DFT results

crystal, space group, theory, cell volume V [Å³], number of formula units Z, volume per atom [Å³]
monoclinic Rb₅GdMo₄O₁₆, P2/m, r2SCAN+U, 467.2, 1, 17.97